DFT results

Q: What does HSE06+D3 give for ZnBiO2Cl (P21)?
A: The unit cell volume (10 atoms) is 192.7 Å³ and the volume per atom is 19.27 Å³.

Q: What does PBEsol give for SnHfSr2O6 (P4/mbm)?
A: The unit cell volume is 267.0 Å³, the number of formula units Z is 2 and the volume per atom is 13.35 Å³.

Q: What does PBE give for GeSiO4 (Cmmm)?
A: The unit cell volume (12 atoms) is 107.1 Å³ and the volume per atom is 8.927 Å³.

Task: estimate the r2SCAN result for Ta2Zn3Al14Si (R-3m).
Answer: cell volume V (hexagonal axes, Z = 3) 937.8 Å³

Task: estimate the SevenNet-0 (machine-learned potential) result for Bi4Se3O4 (Amm2).
Answer: conventional cell volume 446.4 Å³, number of atoms in the cell 22 and volume per atom 20.29 Å³

Task: estimate the PBEsol result for NbTi5C3 (P31m).
Answer: volume of the conventional unit cell (Z = 1) 116.9 Å³ and volume per atom 12.99 Å³

Task: estimate the MACE-MPA-0 (machine-learned potential) result for CuBi (P63/mmc).
Answer: unit cell volume 86.76 Å³ and number of formula units Z 2

Q: What does r2SCAN+rVV10 give for NbKCsCl6 (P-31c)?
A: The volume of the conventional unit cell (Z = 2) is 628.7 Å³.